* calcium magnesium titanium oxide CaMg30TiO32 (P4/mmm): HSE sizes of the largest moments within atomic spheres (Ti) 1.31 μB
* silver gold mercury oxide Ag3AuHg2O8 (P-1): HSE density 9.626 g/cm³, mean distance to the nearest neighbour 2.049 Å, lattice constant a 5.984 Å, lattice constant b 5.998 Å, lattice constant c 6.560 Å, mean distance from the Hg site to its 8 nearest neighbours 2.523 Å
* SrRhAl4 (Pmma): r²SCAN elastic constant (C44) 63.4 GPa, elastic constant (C55) 33.5 GPa, elastic constant (C66) 76.0 GPa
* zirconium cobalt silicide ZrCoSi (Pnma), (210) surface: r²SCAN work function 4.22 eV
* barium silver sulfide BaAg2S2 (P-3m1), (10-12) surface, S-terminated, with Ag beneath: r²SCAN outer atoms move out from slab middle (S) -0.04 Å
* ordered Sr0.25Ca0.75Te (Cmmm), Te interstitial (Te_i), growth conditions most conducive to defect formation: r2SCAN+rVV10 with HSE06 band edges formation energy with Fermi level in mid gap 2.09 eV
* tin iridium sulfide SnIrS4 (C2/m): r2SCAN+rVV10 density 6.05 g/cm³, energy above competing phases 28 meV/atom, cohesive energy 4.39 eV/atom
* rubidium magnesium mercury fluoride Rb2MgHgF6 (Fm-3m): LDA Poisson's ratio (Hill average) 0.345, longitudinal speed of sound in a polycrystal 4.472 km/s, transverse speed of sound in a polycrystal 2.175 km/s, elastic Debye temperature 295.7 K
* HfO4Rb2 (Cmcm): HSE theoretical band gap 5.12 eV
* AlN/GaN heterojunction on Al0.625Ga0.375N(0001): HSE06 with spin–orbit coupling (remark: this method failed a lab check: barrier for holes) hole barrier from the first layer into the second -0.740 eV; vs measured: the interface of AlN with GaN: valence band offset = 0.7 eV (in size, XPS)
* CN3VW3 (Pmm2): GGA-PBEsol lowest optical phonon at the zone centre (negative if imaginary) 104.2 cm⁻¹, electron-phonon coupling constant λ 0.462, electrons' mean free path at 300 K 6.482 nm
* cadmium beryllium sulfide Cd3BeS4 (I-42m): the Wannier-Mott model (on r2SCAN's masses and permittivity) (remark: by the Wannier-Mott model) theoretical binding energy of the exciton that the optical gap counts 0.06 eV
* Al5As3GaP3 (Pm), neutral P interstitial (P_i), 24-atom supercell, referenced to the pure elements: LDA (remark: doubtful: it includes the strain energy of another functional's geometry) defect formation energy 2.99 eV
* AcHg2Al2 intermetallic (P4/nmm): r²SCAN permittivity at 633 nm (ε1) 0.61, permittivity at 633 nm (ε2) 27
* copper platinum oxide Cu3Pt4O12 (Im-3): r²SCAN nearest neighbours (Cu–O) 1.86 Å, nearest neighbours (Pt–O) 2.01 Å
* thallium iron sulfide TlFeS2 (C2/m): r²SCAN vibrational free energy (50 K) 29 meV/atom, vibrational free energy (100 K) 22 meV/atom, vibrational free energy (200 K) -5 meV/atom, vibrational free energy (298 K) -43 meV/atom, vibrational free energy (600 K) -200 meV/atom, vibrational free energy (1000 K) -466 meV/atom
* rubidium magnesium hydride Rb2MgH4 (Pnma), hole carriers: r2SCAN with spin–orbit coupling Seebeck coefficient at 300 K (doping 1e+18 per cm³) 664 μV/K, Seebeck coefficient at 300 K (doping 1e+19 per cm³) 466 μV/K, Seebeck coefficient at 300 K (doping 1e+20 per cm³) 270 μV/K, Seebeck coefficient at 300 K (doping 1e+21 per cm³) 93 μV/K
* C6H4F4Br2N2 (P-1), at the lattice parameters of C6H4F4I2N2: HSE06+BSE binding energy of the lowest direct exciton 3.347 eV, energy of the lowest bright exciton 3.759 eV
* Ca2Ag3Ga4Al intermetallic (P-4m2): r²SCAN nearest neighbours (Ag–Ga) 2.54 Å, nearest neighbours (Ga–Al) 2.63 Å, nearest neighbours (Ca–Ga) 3.23 Å
* LaFeNi intermetallic (Imma): r²SCAN elastic constant (C11) 143 GPa, elastic constant (C12) 62.1 GPa, elastic constant (C13) 75.9 GPa, elastic constant (C22) 132 GPa, elastic constant (C23) 48.8 GPa, elastic constant (C33) 134 GPa
* Fm-3m LaH2(110) on Fm-3m SrF2(110), fit 3: r2SCAN+rVV10 with HSE06 band edges (remark: this method failed a lab check: a barrier's change between two metals on one substrate) electron barrier 1.39 eV, hole barrier 7.68 eV
* lithium niobium oxide LiNb3O8 (Cmcm): r²SCAN hole mass (along a) 3.1 m_e, hole mass (along c) 5.4 m_e
* CuAgSbO3 (Pc), at 5 GPa: GGA-PBEsol theoretical smallest direct gap 1.441 eV
* Zr6MnBi2 intermetallic (P-62m): r²SCAN bulk modulus 99 GPa